Calculated properties

* Ag2InBSe4 (space group I-4): AFQMC on cohesion (with the RPA's size correction) AFQMC cohesive energy 3.431 eV atom⁻¹, correlation fraction of the cohesive energy (E_coh^corr/E_coh) 46 %
* thortveitite-type indium disilicate: AFQMC on cohesion (with the RPA's size correction) AFQMC cohesive energy 5.626 eV atom⁻¹, correlation fraction of the cohesive energy (E_coh^corr/E_coh) 34 %
* BeB2O4 (space group No. 11): AFQMC on cohesion (with the RPA's size correction) AFQMC cohesive energy 6.52 eV atom⁻¹, correlation fraction of the cohesive energy (E_coh^corr/E_coh) 26 %
* MgBeTe2 (space group No. 122): AFQMC on cohesion (with the RPA's size correction) AFQMC cohesive energy 3.235 eV atom⁻¹, correlation fraction of the cohesive energy (E_coh^corr/E_coh) 34 %
* stannite silver zinc tin sulfide: AFQMC on cohesion (with the RPA's size correction) AFQMC cohesive energy 3.323 eV atom⁻¹, correlation fraction of the cohesive energy (E_coh^corr/E_coh) 46 %